DFT results

Within DFT (PBEsol), inverse Heusler Mn2CoSb is found to have a cell volume V of 205.3 Å³ and a number of formula units Z of 4.
Within PW91, cubic CaHfO3 is found to have a unit cell volume of 68.87 Å³ and a number of atoms in the cell of 5.
Within revTPSS, W2NiRu [No. 59] is found to have a unit cell volume (8 atoms) of 109.6 Å³.
Pt2CuIn [P4/mmm] was studied in r2SCAN meta-GGA, where its cell volume V (4 atoms) equals 61.64 Å³.